Simulation summary

formula  symmetry  functional  remark  result
Ag2ZnCl4  I-4  HISS+SOC  -  unit cell volume 387.0 Å³; number of formula units Z 2
TaNb2C3  P-3m1  PET-MAD-S 1.6 (machine-learned potential)  -  unit cell volume 67.61 Å³; number of formula units Z 1
ScGaAl₂N₄  P4̄2m  DFT-r2SCAN  -  unit cell volume 93.23 Å³; number of formula units Z 1
Hf5CN4  I4/m  PET-OMat-S (machine-learned potential)  -  unit cell volume 237.0 Å³; number of formula units Z 2
Cs₃SeO₄H  P4̄3m  MACE-MPA-0 (machine-learned potential)  -  unit cell volume 233.7 Å³; number of atoms in the cell 9
GaAl₂As₂Sb  P3m1  DFT (LDA)  -  unit cell volume (6 atoms) 145.6 Å³; volume per atom 24.27 Å³
YbF₂ (ytterbium difluoride)  Fm3̄m  DFT-r2SCAN  -  unit cell volume 170.6 Å³; number of atoms in the cell 12
ScLa  P-6m2  DFT-r2SCAN  -  unit cell volume 61.43 Å³; number of atoms in the cell 2
MgNiAs₂O₆  P1  r2SCAN+U  -  unit cell volume 121.6 Å³; number of atoms in the cell 10
Ca₃PBi  Pmm2  r2SCAN+D3(BJ)  -  unit cell volume 173.5 Å³; number of formula units Z 1; volume per atom 34.70 Å³
NiAs-type cobalt monoselenide  -  r2SCAN+rVV10  -  unit cell volume 61.64 Å³; number of atoms in the cell 4
RbLa₇Cu₁₆O₃₂  P2  r2SCAN+U  -  unit cell volume 683.2 Å³; number of atoms in the cell 56
SrRu₂Ga₅  Immm  CHGNet 0.3.0 (machine-learned potential)  doubtful: it relaxed to a cell whose proportions differ from the given one's by over 8%  unit cell volume 309.2 Å³; number of formula units Z 2
Cd2SCl2  P-3m1  r2SCAN+rVV10  -  unit cell volume 113.8 Å³; number of formula units Z 1; volume per atom 22.77 Å³
Y3InSe6  Pnnm  DFT-r2SCAN  -  unit cell volume 978.4 Å³; number of formula units Z 4
La2NiGaSe5  Cmc21  DFT-r2SCAN  -  unit cell volume 891.7 Å³; number of formula units Z 4
MnSO₃·3H₂O  P2₁/c  r2SCAN+U+rVV10  -  unit cell volume 501.2 Å³; number of atoms in the cell 56; volume per atom 8.950 Å³
Zn₅CdS₂SeTe₃  Cm  PET-OMat-S (machine-learned potential)  -  unit cell volume (24 atoms) 630.3 Å³
Co2TaAl  P4/mmm  DFT-PBEsol  -  unit cell volume 49.87 Å³; number of atoms in the cell 4
CdAlPS  R3m  DFT-HSE06  -  unit cell volume (hexagonal axes, Z = 3) 270.2 Å³; volume per atom 22.51 Å³
hcp Hf  P63/mmc  DFT-PBEsol  -  unit cell volume 43.20 Å³; number of atoms in the cell 2
CuHgO2  P21/c  r2SCAN+rVV10  -  unit cell volume 101.6 Å³; number of atoms in the cell 8
SrCaBr2Cl2  R3m  rev-vdW-DF2  -  unit cell volume (hexagonal axes) 530.4 Å³; number of atoms in the cell 18
NiIr3  Pm-3m  MACE-MPA-0 (machine-learned potential)  -  unit cell volume 55.19 Å³; number of formula units Z 1